Computed values

formula; space group; method; result
Sc3SbS6; P-3; r2SCAN+rVV10; "volume of the conventional unit cell 452.0 Å³; number of atoms in the cell 20"
WC-type MoN; P-6m2; GGA-PBEsol; "volume of the conventional unit cell 19.79 Å³; number of atoms in the cell 2; volume per atom 9.897 Å³"
CdHg2ZnS4; P3m1; r²SCAN; "volume of the conventional unit cell 193.5 Å³; number of atoms in the cell 8"
PrLuSe3; Cmcm; revPBE+D3; volume of the conventional unit cell (Z = 4) 508.0 Å³